## GaPSe2S2 in C2
HSE06+D3 results
total magnetic moment: 0.00 μB per formula unit